Computed values

When Mg2 N4 Si1 Sn1 in I-42m, tetragonal is calculated with DFT (r2SCAN), the frequency of the highest phonon mode is 864 cm⁻¹, the highest zone-centre LO frequency is 864 cm⁻¹, the mean phonon frequency is 462 cm⁻¹, the Debye temperature θD from the average phonon frequency is 886 K, the widest gap in the phonon density of states is 58 cm⁻¹ and the zero-point energy is 85.8 meV per atom.

We ran DFT (r2SCAN) on As and Zn on each other's sites in ZnAs2 in P21/c (charge: 0) and found that its E_f (close antisite pair) is 2.32 eV.

We ran r2SCAN+rVV10 on Ge1 Mg2 Se4 in I-42m, tetragonal and found that its shear modulus is 12 GPa and its Young's modulus is 33 GPa.

We ran DFT (r2SCAN) on Ag6ZnGa8 in R-3 (remark: metallic, and in good metals electrons carry most of the heat) and found that its bulk-to-shear modulus ratio is 4.93, its longitudinal speed of sound is 3.43 km/s, its speed of sound (transverse waves) is 1.37 km/s, its Debye-averaged speed of sound is 1.55 km/s, its Debye temperature is 177 K and its κph,min is 0.50 W m-1 K-1.

When Ba3TiSn2O9 in P-3m1 is calculated with PET-MAD-S 1.6 (machine-learned potential), the min. optical phonon freq. at Γ (imag. as negative) is 100.8 cm⁻¹, the average κL at room temperature is 7.044 W m-1 K-1, the lattice thermal conductivity perpendicular to the c axis at room temperature is 6.818 W m-1 K-1, the lattice contribution to the c-axis thermal conductivity at room temperature is 7.494 W m-1 K-1 and the mean κ_lat of the monoisotopic crystal at room temperature is 7.100 W m-1 K-1.

We ran DFT (r2SCAN) on Co2 La4 Ni1 in I-42d, tetragonal and found that its density is 7.21 g/cm³.

When Co2 Hf1 Zr3 in Fmm2, orthorhombic is calculated with DFT (r2SCAN), the mean Hf Bader volume is 18.8 Å3, the mean Zr Bader volume is 17.5 Å3 and the mean Co Bader volume is 19.7 Å3.

When K2SnCl4·H2O in Pnma, orthorhombic is calculated with DFT (r2SCAN), the m*_DOS (electrons) is 2.8 m0, the 300 K effective density of conduction-band states NC is 1.2e+20 cm⁻³, the E_CB2 − E_CB1 is 0.00 eV, the mh is 4.9 m0, the valence band DOS mass is 10 m0 and the valence-band effective DOS at room temperature is 8.1e+20 cm⁻³.

When Co1 O24 P6 Sn2 Ti3 in P1, triclinic is calculated with r2SCAN+U and HSE06, the frequency of the strongest IR mode is 980 cm⁻¹, the intensity of the strongest infrared line is 3344 km/mol, the summed IR intensity ΣI_IR is 48601 km/mol and the highest polar LO phonon frequency is 1259 cm⁻¹.

We ran DFT (r2SCAN) on Ba1 Ni3 P3 in Pm-3n, cubic and found that its zz component of the Ba electric-field-gradient tensor in its principal axis system is 0.00 ×10²¹ V/m², its zz component of the Ni electric-field-gradient tensor in its principal axis system is 2.22 ×10²¹ V/m², its η of the EFG at Ni is 0.00, its magnitude of the Ni quadrupole coupling constant is 8.71 MHz, its highest-frequency Ni NQR line is 4.36 MHz and its zz component of the P electric-field-gradient tensor in its principal axis system is 2.05 ×10²¹ V/m².

We ran r2SCAN+rVV10 with HSE06 band edges on interstitial Al in chalcopyrite InAlAs2 and found that its triple donor level (3+/2+) above Ev is 0.69 eV, its triple donor level (3+/2+) below Ec is 0.95 eV, its donor level (+/0) above Ev is 1.54 eV and its donor level (+/0) below Ec is 0.10 eV.

We ran DFT (r2SCAN) on Ba4SrAg in P21/m (remark: elastically unstable) and found that its 11 component of the elastic stiffness tensor in Voigt notation is 19.3 GPa, its 12 component of the elastic stiffness tensor in Voigt notation is 6.2 GPa, its 13 component of the elastic stiffness tensor in Voigt notation is 6.0 GPa, its 22 component of the elastic stiffness tensor in Voigt notation is 17.2 GPa, its 23 component of the elastic stiffness tensor in Voigt notation is 6.5 GPa and its 33 component of the elastic stiffness tensor in Voigt notation is 19.6 GPa.